- BaAsSe2 [C2]: r²SCAN powder d_eff 32.1 pm/V, maximum second-order NLO coefficient d for co-polarized fundamental and SH waves 57.4 pm/V, Miller's rule coefficient Δ 0.146 pm/V
- Sc3Fe2Cu6Ni [R-3m]: PET-OMat-S (machine-learned potential) (remark: without LO-TO splitting) top zone-centre optical mode 324 cm^-1
- TcBO4 [I41/amd]: r²SCAN V/N 8.7 Å³/atom
- LiOsF6 [R-3]: HSE06 calculated band-gap energy 3.49 eV
- Pd2CrSe6 [C2/m]: r2SCAN+rVV10 (remark: elastically unstable) theoretical density 6.34 g/cm^3
- TaB(010)/Co2B(101): r2SCAN+rVV10 interface separation energy 6.12 J/m², smallest cross-interface atomic separation 2.23 Å, CPD -0.263 eV
- AgZn3InS5 [P1], vacant Zn site, 1a site at (0.5, 0.34, 0.01): r2SCAN with HSE06 band edges (remark: further charges may be stable) ZPL (e⁻ capture at q = -1) 1.44 eV, reorganization energy for electron capture by the q = -1 defect 0.30 eV, mean phonon energy of the q → q − 1 electron-capture transition with q = -1 27 meV, lower limit of the Huang-Rhys parameter for electron capture at q = -1 11.0, classical barrier for electron capture by multiphonon emission at a center of charge -1 1.11 eV, emission peak energy for radiative electron capture in charge state -1 1.15 eV
- Sc4In2O [I4/mmm]: r²SCAN V/N 20.5 Å³/atom
- PdPtBi4 [P21/c]: r2SCAN+rVV10 intensity reflection coefficient at 450 nm 67 %, intensity reflection coefficient at 550 nm 66 %, intensity reflection coefficient at 633 nm 66 %, intensity reflection coefficient at 650 nm 66 %
- Ge3SeS2 [P21/m]: r2SCAN + spin-orbit coupling (remark: The undoped crystal's own electrons and holes change the coefficient by 10 μV/K or more up to 10¹⁸ per cm³ at 600 K and up to 10¹⁹ at 900 K, and the second set's often at heavier doping and lower temperature too. Those values, of which some even have their sign reversed, hang on the gap, and on giving electrons and holes the same relaxation time. r2SCAN usually makes a gap too narrow. HSE06 gives these bands a gap of 0.88 eV) intrinsic Seebeck coefficient along the direction of highest electrical conductivity at 300 K -520 μV/K, intrinsic Seebeck coefficient along the direction of highest electrical conductivity at 600 K -282 μV/K, intrinsic Seebeck coefficient along the direction of highest electrical conductivity at 900 K -212 μV/K, S (undoped, second-best conducting axis, 300 K) -769 μV/K, S (undoped, second-best conducting axis, 600 K) -373 μV/K, S (undoped, second-best conducting axis, 900 K) -229 μV/K
- Ce(NH3)6(BH4)3 [P21212]: r2SCAN+rVV10 magnetic moment 0.03 μB per atom
- BaMgIn3 [I4mm]: r²SCAN formation energy per atom -0.45 eV atom⁻¹
- BaMg4Ge3 [P4/mmm]: HSE06 + spin-orbit coupling ratio of a-axis electrical conductivity to relaxation time at 300 K without doping 17 ×10¹⁸ per Ω m s, ratio of a-axis electrical conductivity to relaxation time at 600 K without doping 22 ×10¹⁸ per Ω m s, ratio of a-axis electrical conductivity to relaxation time at 900 K without doping 29 ×10¹⁸ per Ω m s, σ_c/τ (undoped, 600 K) 18 ×10¹⁸ per Ω m s, σ_c/τ (undoped, 900 K) 22 ×10¹⁸ per Ω m s
- Cs4Sn2Ge7 [Fmm2]: HSE06 calculated minimum vertical gap between the valence and conduction bands 1.92 eV, calculated E_g (with SOC) 1.50 eV, theoretical density 4.14 g/cm^3, ΔE vs. competing phases 15 meV per atom
- ScNi4Sn6 [I-42m]: r²SCAN EFG V_zz (Sc) 0.26 ×10²¹ V/m², EFG asymmetry parameter η at the Sc site 0.00, magnitude of the Sc quadrupole coupling constant 1.39 MHz, highest NQR transition frequency for Sc 0.297 MHz, EFG V_zz (Ni) -2.36 ×10²¹ V/m², EFG asymmetry parameter η at the Ni site 0.18
- Mg2ZnCdO4 [P-1]: HSE06 strong-absorption onset (α = 10 μm⁻¹) 4.454 eV, reflectance at 589 nm 9.971 %, 589 nm refractive index 1.923, extinction coefficient κ (λ = 589 nm) 0.000, 193 nm refractive index 2.112, extinction coefficient κ (λ = 193 nm) 0.496
- Nb3MoMn2 [P4/mmm]: r²SCAN (remark: metallic, and in good metals electrons carry most of the heat) Pugh's ductility index (B/G) 2.45, v_l 5.03 km/s, S-wave velocity V_S 2.58 km/s, mean sound speed 2.89 km/s, Debye characteristic temperature 343 K, theoretical minimum κ_L 0.90 W/(m K)
- amorphous SiMgBON (27.1 at.% Si, 9 at.% Mg, 6.9 at.% B, 23.9 at.% O and 33.1 at.% N): r2SCAN+rVV10 (remark: a learned potential made the glass) average bond length 1.770 Å, formation energy per atom (E_form) -1.785 eV atom⁻¹
- amorphous Se-Si-Sb-S-Ge (18 at.% Si, 17 at.% Sb, 15.9 at.% S and 10 at.% Ge, balance Se): a learned potential mass per unit volume 3.754 g/cm^3, number of atoms per unit volume 32.776 atoms/nm³, average coordination number 2.767
- La2Pd4In5 [Fmmm]: r²SCAN C_abs/V of a small sphere in water (400–700 nm) 20 μm²/μm³, C_abs/V of a small sphere in water (700–1350 nm) 6.2 μm²/μm³
- MgMn2O4 [Imma]: r2SCAN+U largest on-site spin moment (sphere-integrated) 3.92 Bohr magnetons, E(best non-AM order) − E(best AM order) -25 meV per magnetic atom
- NdCo4B4 [P42/n]: r²SCAN EFG V_zz (Co) -2.14 ×10²¹ V/m², EFG asymmetry parameter η at the Co site 0.80, magnitude of the Co quadrupole coupling constant 21.8 MHz, highest NQR transition frequency for Co 4.35 MHz, EFG V_zz (B) 1.18 ×10²¹ V/m², EFG asymmetry parameter η at the B site 0.54
- Hf2SnSe6 [P-31m]: PET-OMat-S+D3(BJ) (machine-learned potential) formation energy per atom -0.96 eV atom⁻¹
- orthorhombic distrontium germanide [Pnma], neutral vacant Sr site, Sr-rich growth conditions, 4c site at fractional coordinates (0.02, 0.25, 0.17): r²SCAN formation energy of the unrelaxed defect 3.17 eV, change in net magnetic moment 0.0 Bohr magnetons